DFT results

formula, symmetry, case, theory, surface electron affinity (EA) [eV]
AgCrF4, P21/c, "(001) surface, top layer F, then F and AgCr, from the bulk band edges", r2SCAN+U, 4.44
GdZnAsO, P4/nmm, "(101) surface, top layer As, then ZnO, from the bulk band edges", HSE, 3.26
ordered Sn0.5Ge0.5S0.5Se0.5, Pmmn, "(100) surface, film thickness 4.0 Å", HSE, 3.52
ordered In0.75Ga0.25P0.5Sb0.5, R3m, "(11-20) surface, film thickness 4.3 Å", r²SCAN, 3.62